## ordered W0.0625Mo1.9375O3 (R3, no. 146)
r2SCAN+U results
density: 6.77 g/cm³
energy above competing phases: 10 meV/atom